compound & space group & method & result \\
\hline
BiRu₂Sc & Fm3̄m & r2SCAN & ħω_p 0.77 eV; v_F,rms 3.20 ×10⁵ m/s; λ × ρ_0 361 ×10⁻¹⁶ Ω m² \\
CrK₃Np₃S₈ & R3̄m & r²SCAN+rVV10 & ħω_p 0.97 eV; v_F,rms 2.32 ×10⁵ m/s; λ × ρ_0 124 ×10⁻¹⁶ Ω m²; ω_p,min 0.03 eV; plasma frequency along the direction where it is highest 1.19 eV; best-axis ρλ 82.7 ×10⁻¹⁶ Ω m² \\
AgCuNNi₂ & P4/mmm & r2SCAN & ħω_p 3.32 eV; v_F,rms 3.20 ×10⁵ m/s; λ × ρ_0 15.2 ×10⁻¹⁶ Ω m²; ω_p,min 2.32 eV; plasma frequency along the direction where it is highest 3.72 eV; best-axis ρλ 12.2 ×10⁻¹⁶ Ω m² \\
CuLa₅Pb₃ & P6₃/mcm & r2SCAN & ħω_p 1.81 eV; v_F,rms 2.45 ×10⁵ m/s; λ × ρ_0 40.6 ×10⁻¹⁶ Ω m²; ω_p,min 1.21 eV; plasma frequency along the direction where it is highest 2.63 eV; best-axis ρλ 20.1 ×10⁻¹⁶ Ω m² \\